compound, space group, theory, remark, total spin moment [μB per formula unit]
KSbS2, C2/c, r²SCAN, -, 0.00
Sc2ZrAs, "I-4, No. 82", r²SCAN, the magnetic order is undecided, 0.8
CsGaH3, P-3m1, r²SCAN, -, 0.00
Cu2SiSe3, Cc, r²SCAN, -, 0.00